| Compound | Theory | Remark | Specific electrical resistance at 300 K (Kubo-Greenwood) [uOhm cm] |
|---|---|---|---|
| amorphous W70B17Si13 | r2SCAN meta-GGA | a learned potential made the glass | 165 |
| non-crystalline Cu43B30Ni16Zr11 | r2SCAN meta-GGA | a learned potential made the glass | 170 |